{"compound": "rocksalt ZnTe", "space_group": "No. 225", "method": "r2SCAN meta-GGA", "density of states N(E) averaged over approximately E_F ± 0.2 eV [states/eV per atom]": 0.471, "⟨v_F⟩ [10⁵ m/s]": 6.006}
{"compound": "BaCa6O(AsO4)4", "space_group": "No. 166", "method": "r2SCAN meta-GGA", "remark": "has imaginary modes", "wavenumber of the most imaginary phonon mode [cm-1]": -81, "largest phonon frequency in the Brillouin zone [cm-1]": 920, "highest Γ-point LO phonon wavenumber [cm-1]": 920}
{"compound": "CsLi2I3", "space_group": "Cmcm", "method": "r2SCAN+rVV10", "energy above the ground-state hull [meV per atom]": 4, "cohesive energy per atom [eV atom⁻¹]": 2.90, "density [g cm⁻³]": 3.89, "formation energy with SOC [eV atom⁻¹]": -1.492}
{"compound": "In2AlN2Sb", "space_group": "No. 164", "method": "TASK", "density of states N(E) averaged over approximately E_F ± 0.2 eV [states/eV per atom]": 0.151}